Calculated properties

Mg5Ag4Ga2 (Pbam)
functional: DFT-r2SCAN
volume of the conventional unit cell: 401.1 Å³
number of atoms in the cell: 22

Pr2MgNiO6 (P21/c)
functional: DFT-PBEsol
volume of the unit cell (20 atoms): 223.0 Å³

SrMgZnN2 (I4mm)
functional: DFT-HSE06
cell volume V: 161.9 Å³
number of formula units Z: 2

gallium(III) sulfide (Imm2)
functional: DFT-r2SCAN
unit cell volume (10 atoms): 219.7 Å³

MgNi (P4/mmm)
functional: DFT-PBEsol
cell volume V (2 atoms): 27.27 Å³

hafnium tritelluride (P21/m)
functional: optB86b-vdW
unit cell volume (Z = 2): 229.8 Å³

Mo5Ge3 (P63/mcm)
functional: DFT-HSE06
cell volume (Z = 2): 241.6 Å³

PdAl2 (Fm-3m)
functional: PET-OMAD-S (machine-learned potential)
cell volume V: 204.3 Å³
number of atoms in the cell: 12
volume per atom: 17.03 Å³

CdHgS2 (P-4m2)
functional: AM05
unit cell volume: 99.94 Å³
number of formula units Z: 1

calcium carbide-III (C2/m)
functional: DFT-HSE06
unit-cell volume: 194.7 Å³
number of atoms in the cell: 12
volume per atom: 16.23 Å³

YLuZn2P2O2 (P2/m)
functional: DFT-r2SCAN
unit cell volume: 257.8 Å³
number of atoms in the cell: 16
volume per atom: 16.11 Å³

Al8C2S7O (Cm)
functional: DFT-r2SCAN
unit cell volume: 670.4 Å³
number of atoms in the cell: 36